Computed values

* triclinic C18H20Cl6N2O2Pt in P-1, #2: r²SCAN+rVV10 V/N 11.1 Å3/atom